Simulation summary

With r²SCAN, we obtain for Y4Ni13C4 (Cmmm) (remark: the magnetic order is undecided) a total magnetic moment of 0.56 μB/formula unit.
With r²SCAN, we obtain for Sc5Ni2Au (I4/mcm) a total spin moment of 0.82 μB/formula unit.
With r2SCAN+U, we obtain for Ba2MgWO6 (P-3m1) a total spin moment of 0.00 μB/formula unit.
Calculations on Li3Ti4(N3)N6 (C2/m) with r2SCAN+D4 yield a total spin moment of 0.00 μB per formula unit.
With HSE06+D3, we obtain for SO2 (Aea2) a total magnetic moment per formula unit of 0.00 μB.
Calculations on Fe8RuNi (P3m1) with r²SCAN (remark: another spin order may be lower) yield a net moment per formula unit of 22.78 μB.
With BEEF-vdW, we obtain for BaCaMn4As4 (Pm) a net moment m per formula unit of 0.09 μB.
Calculations on LaRu3B2 (P6/mmm) with PBEsol yield a total spin moment of 0.00 μB/formula unit.